## hexagonal PbCoGeO4 (space group P63)
r2SCAN+U results
unit cell volume: 645.1 Å³
number of formula units Z: 6
volume per atom: 15.36 Å³

## hexagonal TiTaNb4N6 (space group P-6m2)
DFT-LDA results
unit cell volume (Z = 1): 123.0 Å³
volume per atom: 10.25 Å³

## LuSeO3F (space group P21/m)
SevenNet-l3i5 (machine-learned potential) results
unit cell volume (12 atoms): 193.9 Å³
volume per atom: 16.16 Å³

## tetragonal Pt5Ag4 (space group I4/mmm)
r2SCAN+SOC results
unit cell volume (Z = 2): 287.2 Å³

## LiTlHgSe2 (space group P42/mmc)
r2SCAN+rVV10 results
unit cell volume: 248.8 Å³
number of atoms in the cell: 10

## Rh4Ni2In2BC (space group I4/mmm)
r²SCAN results
unit cell volume: 260.4 Å³
number of atoms in the cell: 20

## trigonal Hf3TaAl2 (space group P-3m1)
HSEsol results
unit cell volume (6 atoms): 112.0 Å³
volume per atom: 18.66 Å³

## rhombohedral AsMn2SbO6 (space group R3m)
GGA-PBE results
unit cell volume (hexagonal axes, 30 atoms): 395.9 Å³

## rhombohedral CrSbF6 (space group R-3)
HSE results
remark: doubtful: two programs disagree under PBEsol
unit cell volume (hexagonal axes, 24 atoms): 393.6 Å³

## AgScMnCl6 (space group P312)
r²SCAN results
unit cell volume: 213.6 Å³
number of atoms in the cell: 9
volume per atom: 23.73 Å³

## delta-GaSe (space group P63mc)
PBEsol+D3(BJ) results
unit cell volume: 370.9 Å³
number of atoms in the cell: 16
volume per atom: 23.18 Å³

## Mg3Cd2ZnSe6 (space group P3m1)
MACE-MPA-0+D3(BJ) (machine-learned potential) results
unit cell volume (Z = 1): 317.6 Å³